{"compound": "kesterite-type Cu2ZnGeSe4", "system": "(110) slab, outermost layer CuZnSe2, subsurface CuGeSe2, from the bulk band edges", "method": "r²SCAN", "surface electron affinity χ [eV]": 5.27}
{"compound": "triclinic LiCdBO3", "space_group": "P-1", "system": "(001) slab, film thickness 16.5 Å", "method": "HISS+SOC", "surface electron affinity χ [eV]": 2.38}
{"compound": "Ag2Sn3Se4", "space_group": "C2/m", "system": "(110) surface, ending in Sn over AgSe, from the bulk band edges", "method": "r²SCAN+rVV10", "surface electron affinity χ [eV]": 4.30}
{"compound": "quadruple perovskite YCu3Fe4O12", "space_group": "Im-3", "system": "(211) slab, outermost layer O, subsurface CuFe (out of YCuFe2O2), O, O, O and Cu2Fe2O2, from the bulk band edges", "method": "r²SCAN+U", "surface electron affinity χ [eV]": 5.67}
{"compound": "rhombohedral SnSi3CGe3", "space_group": "R3m", "system": "(11-20) slab, film thickness 7.6 Å", "method": "HSE06", "remark": "doubtful: this k-mesh is coarse for a metal", "surface electron affinity χ [eV]": 4.65}
{"compound": "BaSn3O4", "space_group": "P-62c", "system": "(10-10) surface, ending in Sn over 2 O, from the bulk band edges", "method": "r²SCAN", "surface electron affinity χ [eV]": 2.97}
{"compound": "orthorhombic KNd2CuS4", "space_group": "Cmcm", "system": "(100) slab, outermost layer KNd2CuS4, subsurface KNd2CuS4, from the bulk band edges", "method": "r²SCAN", "remark": "4f levels left out", "surface electron affinity χ [eV]": 3.35}
{"compound": "TlI-type SnS", "system": "(111) slab, outermost layer SnS, subsurface SnS, from the bulk band edges", "method": "r²SCAN+rVV10", "surface electron affinity χ [eV]": 4.17, "observed": "SnS (Pnma): surface electron affinity = 3.65 eV (single crystal, 300 K, XPS and IPES)"}
{"compound": "monoclinic MgMnSi2O6", "space_group": "C2/c", "system": "(010) slab, outermost layer MgO2, subsurface MnO2, from the bulk band edges", "method": "HSE06", "surface electron affinity χ [eV]": 2.52}
{"compound": "cubic HfOS", "space_group": "P213", "system": "(210) slab, outermost layer O, subsurface OS, from the bulk band edges", "method": "r²SCAN", "surface electron affinity χ [eV]": 3.57}
{"compound": "trigonal Ba3Bi2TeO9", "space_group": "P-3c1", "system": "(10-10) slab, outermost layer O, subsurface BaBi, from the bulk band edges", "method": "HSE06", "surface electron affinity χ [eV]": 1.52}
{"compound": "double perovskite Sr2InNbO6", "space_group": "P21/c", "system": "(010) slab, outermost layer O, subsurface O and Sr, from the bulk band edges", "method": "r²SCAN", "surface electron affinity χ [eV]": 2.62}
{"compound": "NaCr3O8", "space_group": "C2/m", "system": "(112) surface, ending in O over O, from the bulk band edges", "method": "HSE06", "surface electron affinity χ [eV]": 5.22}
{"compound": "orthorhombic GaNbO4", "space_group": "Pnc2", "system": "(010) slab, film thickness 9.3 Å", "method": "r²SCAN", "surface electron affinity χ [eV]": 5.50}
{"compound": "orthorhombic ordered Sr0.5Ca1.5Sn", "space_group": "Pmc21", "system": "(001) slab, outermost layer Sr, subsurface Ca, from the bulk band edges", "method": "r²SCAN", "surface electron affinity χ [eV]": 1.65}
{"compound": "Ca3SeC3", "space_group": "P-6m2", "system": "(11-20) surface, 10.1 Å film", "method": "r²SCAN+D3(BJ)-ATM", "surface electron affinity χ [eV]": 2.44}